With r2SCAN+D3(BJ), we obtain for Mg3Nb2O8 (R-3m) a unit cell volume (hexagonal axes, 39 atoms) of 460.5 Å³. Calculations on RhPdNi2Ge2 (P4mm, tetragonal) with HSE06 yield a unit cell volume (Z = 1) of 78.18 Å³. With PBEsol, we obtain for LaY2ScP4 (P2/m) a conventional cell volume (8 atoms) of 177.9 Å³. With r2SCAN+U+rVV10, we obtain for PbTiO3 (R-3) a cell volume V (hexagonal axes, Z = 6) of 457.8 Å³. Calculations on Fe6GaGe (Fm-3m, cubic) with r2SCAN yield a cell volume of 388.5 Å³, a number of formula units Z of 4 and a volume per atom of 12.14 Å³. Calculations on KZnInTe3 (Cc, monoclinic) with r2SCAN yield a volume of the unit cell of 911.5 Å³ and a number of atoms in the cell of 24. With PET-OMat-S (machine-learned potential), we obtain for Pd2Ni3PtSi4 (Amm2, orthorhombic) a unit cell volume of 257.2 Å³, a number of formula units Z of 2 and a volume per atom of 12.86 Å³. With PBEsol, we obtain for Ti2TaRu3 (P4/mmm, tetragonal) a cell volume of 87.76 Å³, a number of atoms in the cell of 6 and a volume per atom of 14.63 Å³. Calculations on Cd3ZnS4 (R3m, rhombohedral) with PBEsol yield a volume of the unit cell (hexagonal axes) of 558.7 Å³, a number of atoms in the cell of 24 and a volume per atom of 23.28 Å³. With r2SCAN, we obtain for CaLaIn4 (F-43m, cubic) a volume of the conventional unit cell (24 atoms) of 650.2 Å³. With r2SCAN+U, we obtain for perovskite YbCoO3 a unit-cell volume (Z = 4) of 202.0 Å³. Calculations on D022 vanadium trialuminide (I4/mmm, tetragonal) with PW91 yield a volume of the conventional unit cell (8 atoms) of 118.4 Å³ and a volume per atom of 14.80 Å³. Calculations on GaAl2N2As (P2_1, monoclinic) with PBEsol yield a unit cell volume (Z = 2) of 165.3 Å³. Calculations on Hg2TeO4 (C2/c, monoclinic) with r2SCAN+rVV10 yield a cell volume (Z = 4) of 462.8 Å³. Calculations on KBiSTe (R3m, rhombohedral) with PET-OMAD-S (machine-learned potential) yield a conventional cell volume (hexagonal axes) of 373.3 Å³ and a number of atoms in the cell of 12. With r2SCAN, we obtain for ZrAuZn (P6_3/mmc, hexagonal) a conventional cell volume (Z = 2) of 105.1 Å³. With r2SCAN, we obtain for ScIr2Cd (Fm-3m, cubic) a unit cell volume of 265.9 Å³ and a number of formula units Z of 4. Calculations on WMoS4 (Cm, monoclinic) with PBE+D3(BJ) yield a cell volume V of 414.3 Å³ and a number of atoms in the cell of 24. Calculations on Fe3CoNi2Ge3 (Amm2, orthorhombic) with PBEsol yield a unit-cell volume of 217.2 Å³ and a number of formula units Z of 2. With PET-OMat-S (machine-learned potential), we obtain for NpNi2Sn2 (I4/mmm, tetragonal) a volume of the conventional unit cell (10 atoms) of 200.4 Å³. With r2SCAN, we obtain for La3IrPd (C2/m, monoclinic) a volume of the unit cell of 621.2 Å³, a number of formula units Z of 4 and a volume per atom of 31.06 Å³. Calculations on TlPoF5 (P1, triclinic) with r2SCAN yield a cell volume of 124.1 Å³, a number of formula units Z of 1 and a volume per atom of 17.73 Å³. Calculations on CH3Cl3Sn (Pnma, orthorhombic) with HSE06+D3 yield a cell volume (32 atoms) of 684.8 Å³. Calculations on RbZnBr3 (Pm-3m, cubic) with r2SCAN+rVV10 yield a volume of the conventional unit cell of 141.3 Å³ and a number of atoms in the cell of 5. Calculations on YAgAl (P-62m) with SevenNet-0 (machine-learned potential) yield a unit cell volume of 193.6 Å³, a number of atoms in the cell of 9 and a volume per atom of 21.52 Å³. With HSE06, we obtain for LuAc2ScO6 (P21/m) a cell volume of 292.4 Å³ and a number of atoms in the cell of 20. Calculations on Sn5MgS4Te2 (P3m1, trigonal) with HSE06 yield a cell volume V (Z = 1) of 417.0 Å³. Calculations on ZrTiZn4 (Pmmm, orthorhombic) with r2SCAN yield a conventional cell volume (6 atoms) of 96.06 Å³. Calculations on LaIr2GeP (P4/nmm, tetragonal) with r2SCAN yield a conventional cell volume of 176.5 Å³, a number of formula units Z of 2 and a volume per atom of 17.65 Å³. With SG4, we obtain for In4NP2As (Pm, monoclinic) a unit cell volume (Z = 1) of 184.1 Å³ and a volume per atom of 23.02 Å³. Calculations on Mg3CdF8 (P2/m) with SevenNet-l3i5 (machine-learned potential) yield a unit-cell volume of 149.6 Å³, a number of formula units Z of 1 and a volume per atom of 12.46 Å³. Calculations on Ti2VB6 (P6/mmm, hexagonal) with r2SCAN yield a unit-cell volume of 74.24 Å³ and a number of formula units Z of 1.